{"formula": "trinickel silicide", "sg": "#139", "xc": "MACE-MPA-0 (machine-learned potential)", "E_form [eV per atom]": -0.42, "measured": "Ni3Si (Pm-3m): formation enthalpy -149 kJ/mol (298 K)"}
{"formula": "PdCa₂O₄", "sg": "#55", "xc": "r2SCAN meta-GGA", "elastic constant C44 [GPa]": 64.4, "elastic constant C55 [GPa]": 68.9, "elastic constant C66 [GPa]": 63.5}
{"formula": "Heusler Co2MnSb", "sg": "Fm-3m", "xc": "r2SCAN meta-GGA", "average vibrational frequency of the cobalt atoms [1/cm]": 202, "average vibrational frequency of the manganese atoms [1/cm]": 203, "average vibrational frequency of the antimony atoms [1/cm]": 162}
{"formula": "ordered Mg₀.₅Zn₀.₅Te", "sg": "#122", "case": "Hᵢ center", "xc": "the study of a defect (r²SCAN, against HSE06's band edges)", "E_f(defect) at EF = (EV + EC)/2 for the most favorable chemical potentials [eV]": 1.91}
{"formula": "CdSrO₂", "sg": "#62", "xc": "GGA-PBEsol", "lowest zone-center optical phonon frequency (negative if imaginary) [1/cm]": 60.10}
{"formula": "PaCdRb₂Se₄", "sg": "#10", "xc": "r²SCAN+rVV10", "energy above the convex hull [meV atom⁻¹]": 30, "crystal binding energy relative to isolated atoms [eV per atom]": 3.96, "mass density [g/cm^3]": 5.67, "formation energy per atom including spin-orbit coupling [eV per atom]": -1.375}
{"formula": "TmTl(100)/monoclinic BiVO₄(010)", "xc": "r²SCAN+rVV10", "remark": "this method failed a lab check: work of separation", "separation work [J/m2]": 4.58}
{"formula": "Zn₃Mo", "sg": "#221", "xc": "r2SCAN meta-GGA", "bulk modulus B0 [GPa]": 154}
{"formula": "CuFe₃Nb₂", "sg": "#194", "xc": "r2SCAN meta-GGA", "resistivity × MFP, worst axis [×10⁻¹⁶ Ω m²]": 19.1}
{"formula": "thortveitite-type scandium pyrogermanate", "case": "under biaxial strain of -1.5% in the (100) plane", "xc": "HSE06 hybrid DFT", "computed VBM–CBM gap [eV]": 6.36}
{"formula": "CuCaAs", "sg": "#194", "xc": "r²SCAN + SOC", "remark": "The undoped crystal's own electrons and holes change the coefficient by 10 μV/K or more up to 10¹⁹ per cm³ at 300 K, up to 10¹⁹ at 600 K and up to 10²⁰ at 900 K, and the second set's often at heavier doping and lower temperature too. Those values hang on the gap, and on giving electrons and holes the same relaxation time. r2SCAN usually makes a gap too narrow. HSE06 gives these bands a gap of 0.48 eV", "intrinsic Seebeck coefficient at 300 K with DOS scattering [μV K⁻¹]": 132, "intrinsic Seebeck coefficient at 600 K with DOS scattering [μV K⁻¹]": 110, "intrinsic Seebeck coefficient at 900 K with DOS scattering [μV K⁻¹]": 102}
{"formula": "WAlLa₂N₅", "sg": "#12", "xc": "r2SCAN meta-GGA", "magnetic moment per atom [μB per atom]": 0.00}
{"formula": "RbLiUBr5", "sg": "C2/c", "xc": "HSE06 hybrid DFT", "computed VBM–CBM gap [eV]": 3.01}
{"formula": "AgCu2F5", "sg": "Cmcm", "xc": "r2SCAN meta-GGA", "Pugh's ratio B/G": 3.38, "longitudinal sound velocity vL [km s⁻¹]": 3.97, "vt [km s⁻¹]": 1.83, "Debye-averaged speed of sound [km s⁻¹]": 2.06, "Debye temperature (ΘD) [K]": 262, "minimum lattice thermal conductivity [W/mK]": 0.78}
{"formula": "Be₂ZnCsF₈", "sg": "#148", "xc": "r2SCAN meta-GGA", "E_form [eV per atom]": -2.90}
{"formula": "CoAgS₂", "sg": "#166", "xc": "r2SCAN meta-GGA", "electron DOS mass mde [m0]": 1.5, "effective density of states in the conduction band at 300 K [cm^-3]": 4.8e+19, "ΔE to next CB [eV]": 1.62, "hole effective mass [m0]": 1.8, "density-of-states mass md* for holes [m0]": 4.7, "valence band effective density of states Nv at 300 K [cm^-3]": 2.5e+20}